crystal	space group	case	method	RPBE-calculated adsorption energy E_ads for CO [eV]	RPBE-calculated adsorption energy E_ads for COOH [eV]	E_ads(CO) − E_ads(COOH) (RPBE) [eV]
tetragonal HfPd4Au4	I4/mmm	(110) slab	RPBE	-0.59	0.08	-0.67